DFT results

DFT-r2SCAN run on CaPtSi3 (I4mm) finished: volume of the unit cell = 175.7 Å³, number of atoms in the cell = 10
DFT-r2SCAN run on LiNi3Fe3O8 (R-3m) finished: volume of the unit cell (hexagonal axes) = 415.4 Å³, number of formula units Z = 3